{"formula": "intermetallic LaGaSn", "sg": "P3m1", "xc": "r²SCAN", "5d-projected electron count per La site in the occupied bands": 2.2, "mean energy of the filled lanthanum 5d states measured from the Fermi level [eV]": -2.39, "4f-projected electron count per La site in the occupied bands": 0.2, "mean energy of the filled lanthanum 4f states measured from the Fermi level [eV]": -1.68, "4s-projected electron count per Ga site in the occupied bands": 1.1, "mean energy of the filled gallium 4s states measured from the Fermi level [eV]": -6.77}
{"formula": "Pb2ZrTiO6 (lead zirconium titanium oxide)", "sg": "R3m", "case": "point defect Al_Zr", "xc": "HSE06", "charge-state transition level (+3/+2) referenced to the VBM [eV]": 0.42, "charge-state transition level (+3/+2) under the CBM [eV]": 3.47, "charge-state transition level (+2/-1) referenced to the VBM [eV]": 0.54, "charge-state transition level (+2/-1) under the CBM [eV]": 3.36}
{"formula": "CrB-type PrGa", "xc": "r²SCAN", "ε2^inter(0.5 eV)": 32, "ε2^inter(0.75 eV)": 29, "ε2^inter(1 eV)": 27, "ε2^inter(1.25 eV)": 20, "ε2^inter(1.5 eV)": 15, "ε2^inter(2 eV)": 14}
{"formula": "intermetallic Sr2In5Ga3", "sg": "P-4m2", "xc": "r²SCAN", "width of the hyperbolic region [eV]": 0.00, "avg. Im ε_inter for λ from 800 to 2500 nm": 31}
{"formula": "Zn3Se2S", "sg": "Cc", "case": "point defect V_Zn, lattice site 4a (0.02 0.42 0.01), growth environment most favourable for its incorporation", "xc": "r²SCAN with HSE06 band edges", "defect formation energy with EF halfway between the VBM and CBM [eV]": 1.09}
{"formula": "amorphous germanium-selenium-sulfur (16 at.% Ge, 75 at.% Se and 9 at.% S)", "xc": "r²SCAN with HSE06's shift", "remark": "a learned potential made the glass; this method failed a lab check: Tauc gap, between like materials", "calculated E_Tauc [eV]": 1.705}
{"formula": "Ga0.364Al0.636As", "sg": "F-43m", "case": "random alloy", "xc": "HSE06", "Ec(L) − E_VBM [eV]": 2.34}
{"formula": "KSCN", "sg": "Pbcm", "case": "p-type transport", "xc": "HSE06 + spin-orbit coupling", "thermoelectric power (TEP) at 600 K with doping of 1e+18 per cubic centimetre [μV K⁻¹]": 707, "thermoelectric power (TEP) at 600 K with doping of 1e+19 per cubic centimetre [μV K⁻¹]": 509, "thermoelectric power (TEP) at 600 K with doping of 1e+20 per cubic centimetre [μV K⁻¹]": 312, "thermoelectric power (TEP) at 600 K with doping of 1e+21 per cubic centimetre [μV K⁻¹]": 126}
{"formula": "BaCO3", "sg": "R3m", "xc": "r²SCAN", "static relative permittivity": 7.9, "measured": "BaCO3 (phase not stated): static permittivity 8.53 (291 K, at 0.2 MHz)"}
{"formula": "In2SeSH2", "sg": "P1", "case": "1 + 1 superlattice", "xc": "HSE06+D3", "crystal density [g/cm3]": 3.962, "mean nearest-neighbor separation [angstrom]": 1.967, "length of lattice vector a [angstrom]": 3.944, "lattice parameter b [angstrom]": 3.945, "unit cell dimension c [angstrom]": 10.66, "average distance between S and its 3 nearest neighbours [angstrom]": 2.535}
{"formula": "Yb2(C2O4)(HPO3)2·4H2O", "sg": "P-1", "xc": "r²SCAN", "effective density of states for holes at T = 300 K [cm^-3]": 2.5e+20, "energy separation to the next valence band of the same spin [eV]": 0.02, "energy separation between the spin-up and spin-down valence-band maxima [eV]": 0.16}
{"formula": "hexagonal CdTe", "case": "point defect F_Te, defect formation energy minimized over growth conditions", "xc": "r²SCAN+rVV10 with HSE06 band edges", "defect formation energy with EF halfway between the VBM and CBM [eV]": 1.38}
{"formula": "NaLi2IBr2", "sg": "Cmc21", "xc": "r²SCAN+rVV10", "average Bader charge of Na [e]": 0.87, "average Bader charge of Li [e]": 0.90, "average Bader charge of I [e]": -0.87, "average Bader charge of Br [e]": -0.90}
{"formula": "ZnHg2SSe2", "sg": "Cmc2_1", "xc": "PBEsol", "crystal density [g/cm3]": 7.171, "mean nearest-neighbor separation [angstrom]": 2.444, "length of lattice vector a [angstrom]": 12.49, "lattice parameter b [angstrom]": 7.193, "unit cell dimension c [angstrom]": 6.767, "average nearest-neighbor distance at the 4-coordinate Zn site [angstrom]": 2.390}
{"formula": "Pnma CoB(001) on I4/mcm FeSn2(110)", "xc": "r²SCAN+rVV10", "work per unit area to separate the interface into two free surfaces [J m⁻²]": 2.81, "shortest interatomic distance across the interface [angstrom]": 2.16, "work function difference (CoB minus FeSn2) [eV]": 0.53}
{"formula": "2-MnP4", "sg": "P-1", "case": "+2% biaxial strain in the (010) plane, other dimensions held", "xc": "rev-vdW-DF2", "calculated direct band gap [eV]": 0.643, "measured": "unstrained MnP4 (monoclinic 8-layer (8L), C2/c): band gap 0.28 eV (single crystal, thermal gap, twice the resistivity activation energy, resistivity vs temperature)"}
{"formula": "Ti4N3 (titanium nitride)", "sg": "Cmmm", "xc": "r²SCAN", "softest optical mode frequency at q = 0 (negative if unstable) [cm^-1]": 220.3}
{"formula": "Ni2Pd13", "sg": "P-1", "xc": "r²SCAN", "magnetic moment [μB/atom]": 0.45}
{"formula": "U2Ta3Ge4 (uranium tantalum germanide)", "sg": "Pnma", "xc": "r²SCAN", "avg. Bader vol. (U) [Å^3]": 21.0, "avg. Bader vol. (Ta) [Å^3]": 16.6, "avg. Bader vol. (Ge) [Å^3]": 19.6}
{"formula": "ZrOS(110) (P2_13) with a LaInO3(100) (Pnma) overlayer", "xc": "r²SCAN+rVV10 with HSE06 band edges", "valence-band edge of LaInO3 above that of ZrOS [eV]": -1.18, "conduction-band edge of LaInO3 above that of ZrOS [eV]": -0.316}
{"formula": "Y5ScAu6", "sg": "Immm", "xc": "r²SCAN", "average Bader charge of Y [e]": 1.73, "average Bader charge of Sc [e]": 1.65, "average Bader charge of Au [e]": -1.72}
{"formula": "intermetallic VNiAl", "sg": "Cmcm", "xc": "r²SCAN", "reflectivity at 450 nm [%]": 49, "reflectivity at 550 nm [%]": 54, "reflectivity at 633 nm [%]": 54, "reflectivity at 650 nm [%]": 54}
{"formula": "Cu2InGaS4 (copper indium gallium sulfide)", "sg": "I-4", "case": "constrained to the Cu2InGaSe4 lattice", "xc": "HSE06", "calculated band-gap energy [eV]": 1.19}
{"formula": "intermetallic Mg3RhZn", "sg": "Pmmn", "xc": "r²SCAN", "reflectivity at 450 nm [%]": 55, "reflectivity at 550 nm [%]": 69, "reflectivity at 633 nm [%]": 65, "reflectivity at 650 nm [%]": 63}